Simulation summary

Formula, Symmetry, Functional, Remark, Result
BaSrZrTiO6, Pmm2, SevenNet-l3i5 (machine-learned potential), -, conventional cell volume (10 atoms) 140.8 Å³
Rh3SbTe5, P2/m, r²SCAN+rVV10, -, unit-cell volume 423.7 Å³; number of atoms in the cell 18
LuPtAs, #187, r2SCAN, -, unit-cell volume (Z = 1) 58.23 Å³
Y4As2Se3, #187, PBEsol, -, unit cell volume 239.5 Å³; number of formula units Z 1; volume per atom 26.61 Å³
MoCo4Al3, #123, SevenNet-0 (machine-learned potential), -, unit cell volume 98.99 Å³; number of formula units Z 1
WTiSn2Se8, #12, r2SCAN, -, unit cell volume (24 atoms) 617.3 Å³
MnNi5P, #123, r2SCAN, -, unit cell volume (Z = 1) 79.52 Å³
Sr2Au2GeSi, P4mm, PBEsol, -, cell volume 143.5 Å³; number of atoms in the cell 6; volume per atom 23.91 Å³
Pd2P3S, #2, r2SCAN, -, cell volume V (Z = 2) 208.7 Å³
CdNiS2, #156, LDA, doubtful: it relaxed to a cell whose proportions differ from the given one's by over 8%, volume of the conventional unit cell (Z = 1) 74.95 Å³
PtO2(NO2)(NO3), P21/c, r²SCAN+rVV10, -, volume of the conventional unit cell (Z = 8) 968.8 Å³
ZnHgTe2, #156, HSE06, -, cell volume 257.3 Å³; number of atoms in the cell 8; volume per atom 32.17 Å³
Ba4Ag, #125, r2SCAN, -, volume of the unit cell (10 atoms) 541.1 Å³
Cs2GaAlTe4, #15, r²SCAN+rVV10, -, volume of the unit cell 2495 Å³; number of formula units Z 8
Li3VS3Te, R3m, r2SCAN, -, volume of the conventional unit cell (hexagonal axes) 675.4 Å³; number of atoms in the cell 24
Ni4Sn5Ge3, #215, optB86b-vdW, -, unit-cell volume 224.7 Å³; number of atoms in the cell 12; volume per atom 18.72 Å³